Computed values

crystal, symmetry, system, theory, remark, defect formation energy at mid-gap [eV]
CaSnO3, R-3, "interstitial H, in the growth that favours it most", r2SCAN with HSE06 band edges, further charges may be stable, 0.23
ZnGa4As4S, R3m, "Si on Ga's site, site 3a at 0 0 0.6, in the growth that favours it most", r2SCAN with HSE06 band edges, -, 0.14
strontium yttrium tantalate, P2_1/c, "Ni incorporated on the Ta sublattice, growth conditions most conducive to defect formation", r2SCAN with HSE06 band edges, further charges may be stable, 0.44
CsSm(CO3)2, C2/c, "Zr incorporated on the Sm sublattice, growth conditions most conducive to defect formation", r2SCAN with HSE06 band edges, -, 0.68
Cu3Ga3Te4Se2, C2, "F incorporated on the Te sublattice, Wyckoff 4c, x = 0.08, y = 0.75, z = 0.09, in the chemical potential limit that most favors the defect", r2SCAN+rVV10 with HSE06 band edges, -, 1.93
Bi6MgO8(SO4)2, C2, "Mg-on-Bi antisite, Wyckoff 4c, x = 0.02, y = 0, z = 0.69, in the chemical potential limit that most favors the defect", r2SCAN with HSE06 band edges, further charges may be stable, 0.85
Zn4P6ON12, I-43m, "Zn vacancy, in equilibrium with the phases into which the crystal would decompose", r2SCAN with HSE06 band edges, -, 3.03
Ca2BiF, P2_1/c, "F vacancy defect, growth conditions most conducive to defect formation", r2SCAN+rVV10 with HSE06 band edges, -, 0.54
SrLaAsSe, R3m, "Pr incorporated on the La sublattice, growth conditions most conducive to defect formation", r2SCAN+rVV10 with HSE06 band edges, -, 0.10
BaAgSeF, P4/nmm, "interstitial H atom, growth conditions most conducive to defect formation", r2SCAN with HSE06 band edges, -, 1.97
calcite-type zinc(II) carbonate, -, "N incorporated on the O sublattice, growth conditions most conducive to defect formation", r2SCAN with HSE06 band edges, -, 2.34
Mg2CdZnSe4, I-42m, "N incorporated on the Se sublattice, growth conditions most conducive to defect formation", r2SCAN+rVV10 with HSE06 band edges, -, 2.22
spinel Y2MgS4, -, "Cl incorporated on the S sublattice, growth conditions most conducive to defect formation", r2SCAN with HSE06 band edges, further charges may be stable, -0.78
tetragonal garnet calcium metagermanate, -, "Ge vacancy defect, Wyckoff position 4b at (0, 0.25, 0.62), most favourable chemical potential limit for the defect", r2SCAN with HSE06 band edges, -, 5.25
Ca3Al2Si3O12 garnet, -, "La incorporated on the Ca sublattice, growth conditions most conducive to defect formation", r2SCAN with HSE06 band edges, further charges may be stable, 0.03
Al2SiTe, I-42d, "Ce incorporated on the Al sublattice, growth conditions most conducive to defect formation", r2SCAN+rVV10 with HSE06 band edges, -, 3.20